Pd4P [Cmmm] / r2SCAN / total spin moment: 0.00 μB/formula unit
Li₁₂Mg₃Zr₆N₁₄ [P3̄] / r2SCAN / magnetic moment per formula unit: 0.00 μB
CoPO₄ [P3₁21] / PBE (remark: other calculations of this phase find no net moment) / magnetic moment: 4.00 μB per formula unit
RbTl₄S₃ [I422] / PBEsol / net moment: 0.00 μB/formula unit
UFeSn [P6̄2m] / LDA (remark: doubtful; another spin order may be lower) / magnetic moment: 1.07 μB per formula unit
C₁₈H₆Br₂Cl₆N [P1̄] / r2SCAN+rVV10 / total spin moment per formula unit: 0.00 μB
RhInSn [F4̄3m] / r2SCAN / total spin moment: 0.00 μB/formula unit
Ti₃NbIn₂C₂ [P3m1] / PBEsol / net magnetic moment: 0.00 μB/formula unit